compound  space group  functional  result
WNb₆  #12  PET-OMat-S (machine-learned potential)  Voigt–Reuss–Hill shear modulus 13.55 GPa; E_Hill 39.66 GPa; Poisson's ratio (Hill) 0.464; longitudinal acoustic velocity (polycrystalline average) 4.524 km s⁻¹; transverse acoustic velocity vT in polycrystalline form 1.176 km s⁻¹; Debye temperature (elastic) 152.6 K
AlGa₃InSb₅  #160  DFT-PBEsol  Voigt–Reuss–Hill shear modulus 26.70 GPa; E_Hill 67.89 GPa; second-order elastic constant C11 88.03 GPa; second-order elastic constant C12 32.14 GPa; second-order elastic constant C13 27.02 GPa; second-order elastic constant C33 96.70 GPa